crystal & space group & theory & wavenumber of the lowest-lying optical phonon at the Brillouin zone centre (negative if imaginary) [cm^-1] \\
\hline
ZnGeO$_{3}$ (zinc metagermanate) & Amm2, #38 & PBE0+SOC & 66.64 \\